DFT results

rhombohedral Al6Cu [R-3, No. 148] by EAM (force field) => unit cell volume (hexagonal axes, 21 atoms) 335.7 Å³, volume per atom 15.99 Å³
HfTeSe [P3m1] by rev-vdW-DF2 => unit cell volume (Z = 1) 82.19 Å³, volume per atom 27.40 Å³
CuSiO3·H2O [R-3] by vdW-DF3-opt2 => unit cell volume (hexagonal axes) 1443 Å³, number of atoms in the cell 144
orthorhombic Zn3Ir6Mo2Cr [Cmmm, No. 65] by MACE-MPA-0 (machine-learned potential) => unit cell volume 342.8 Å³, number of atoms in the cell 24
monoclinic Pd8Pt2NbTa [C2/m, No. 12] by CHGNet 0.3.0 (machine-learned potential) => unit cell volume 375.9 Å³, number of formula units Z 2
rhombohedral AlGaIn2S6 [R3, No. 146] by PBE => unit cell volume (hexagonal axes, 30 atoms) 612.3 Å³, volume per atom 20.41 Å³
monoclinic HoPmNa2Se4 [P2/m, No. 10] by r2SCAN+rVV10 => unit cell volume (8 atoms) 205.0 Å³
cubic PdRbCsCl6 [F-43m, No. 216] by PET-OMAD-S+D3(BJ) (machine-learned potential) => unit cell volume (Z = 4) 919.9 Å³, volume per atom 25.55 Å³